First-principles data

film of hexagonal La(0001) on AlAs(110) / r2SCAN+rVV10 with HSE06 band edges (remark: this method failed a lab check: a barrier's change between two metals on one substrate) / electron barrier 0.69 eV / hole barrier 1.29 eV
Ti2BO (Cmcm, no. 63) / r²SCAN / density 5.09 g/cm³ / energy above competing phases 32 meV/atom / cohesive energy 6.43 eV/atom / states at Fermi level 0.39 per eV per atom
Y3BC3 (P4/mmm) / r²SCAN / reflectance (450 nm) 29 % / reflectance (550 nm) 27 % / reflectance (633 nm) 30 % / reflectance (650 nm) 30 %
ThNiSi (I4_1md, no. 109) / r²SCAN / shear modulus 41.6 GPa / Young's modulus 113 GPa / Poisson ratio 0.35 / density 9.09 g/cm³ / hydrostatic bulk modulus 128 GPa / universal anisotropy index 0.29
ordered Zr0.5Ti0.5Se0.25S1.75 (Cm, no. 8) / SOGGA11 (remark: doubtful) / mean electron effective mass 0.66 electron masses
MgMn2Hg2Te5 (Cm, no. 8), using the MgCd2Hg2Te5 cell parameters / r²SCAN / mean distance to the nearest neighbour 2.805 Å / mean distance from the Mn site to its 4 nearest neighbours 2.787 Å
Ti3NbAl2C2 (P3m1), (10-11) surface, ending in Nb over C / r²SCAN / work function 3.57 eV
AlIn3N2PAs (P1, no. 1), under uniaxial strain of -3% in the [001] direction, other dimensions fixed / HSE / lowest optical phonon at the zone centre (negative if imaginary) 81.60 cm⁻¹
Sr2PtCuAl4 (Amm2, no. 38) / r²SCAN / calculated band gap 0.00 eV
amorphous silicon calcium oxynitride (Si0.53Ca0.47O0.813N0.478) / r2SCAN with HSE06's shift (remark: a learned potential made the glass) / calculated Tauc gap 4.919 eV / refractive index at 633 nm 1.813
B2 GdAl / r²SCAN / states at the Fermi level 0.20 per eV per atom
CoPO4 (Pnma), at 600 K / r2SCAN+U / lattice thermal conductivity within one 100 nm grain (a) 3.0 W/(m K) / lattice thermal conductivity within one 100 nm grain (b) 2.6 W/(m K) / lattice thermal conductivity within one 100 nm grain (c) 2.9 W/(m K)
α-Ti (P6_3/mmc, no. 194) / MEAM (force field) / lowest optical phonon at the zone centre (negative if imaginary) 170.4 cm⁻¹
PtCu (P6_3/mmc, no. 194) / SOGGA / volume 13.3 Å³ per atom
Ca2GeSe3 (Immm, no. 71) / r2SCAN+SOC / undoped Seebeck coefficient (a, 900 K) -317 μV/K / undoped Seebeck coefficient (b, 900 K) -399 μV/K / undoped Seebeck coefficient (c, 900 K) 620 μV/K
BaCu2GeS4 (I222, no. 23) / r²SCAN / density 4.20 g/cm³ [measured: BaCu2GeS4 (trigonal): density 4.43 g/cm³ (calculated from X-ray cell)]